DFT results

DFT-r2SCAN predicts that the (21-30) surface of InAlO3 in P63/mmc has a surface energy of 1.4 J/m².
DFT-r2SCAN predicts that H4IrLi3 in Cmcm has a distance to the next valence band of 0.00 eV.
DFT-r2SCAN gives AuLaPd in P-62m a mean Bader charge (La) of 1.59 e, a mean Bader charge (Pd) of -0.73 e and a mean Bader charge (Au) of -0.86 e.
DFT-r2SCAN gives K2Mo3As4O20 in C2/c an electron density of states mass of 5.9 m_e, an effective density of conduction states at 300 K of 3.6e+20 per cm³, a distance to the next conduction band of 0.00 eV, a hole mass of 26 m_e, a hole density of states mass of 12 m_e and an effective density of valence states at 300 K of 1.1e+21 per cm³.
DFT-r2SCAN gives OPtTi3 in Cmcm an absorption of a small sphere in water (400 to 700 nm) of 15 μm²/μm³ and an absorption of a small sphere in water (700 to 1350 nm) of 4.2 μm²/μm³.
DFT-r2SCAN gives PtRu5V6 in Cmmm a mean Bader basin volume (V) of 9.4 Å³, a mean Bader basin volume (Ru) of 17.7 Å³ and a mean Bader basin volume (Pt) of 19.8 Å³.
r2SCAN+rVV10 predicts that a cubic SrS(100)/tetragonal ZnSnAs2(100) junction has a work of separation of 0.618 J/m², a shortest distance across of 2.50 Å and an interface dipole of -1.21 eV.
a dielectric-dependent hybrid with spin–orbit coupling gives β-Ga2O3/β-Al1.25In0.25Ga0.5O3 on β-Al1.25In0.25Ga0.5O3(001) an electron barrier from the first layer into the second of 0.650 eV, a calculated first layer's gap of 5.149 eV and a calculated second layer's gap of 5.997 eV.
r2SCAN+SOC predicts that LiMgRh2Zn2 in P1 has a density of states within about 0.4 eV of the Fermi level of 0.368 states/eV per atom.
DFT-r2SCAN gives CoGe2LaMn in I-4m2 a mean Bader charge (La) of 1.49 e, a mean Bader charge (Mn) of 0.48 e, a mean Bader charge (Co) of -0.16 e and a mean Bader charge (Ge) of -0.91 e.
DFT-HSE06 predicts that delta-AlF6K3 has a calculated least direct gap of 8.84 eV.
r2SCAN+rVV10 predicts that a (001) slab of CdCr2Te3 in I-4m2 has a work function of 5.0 eV.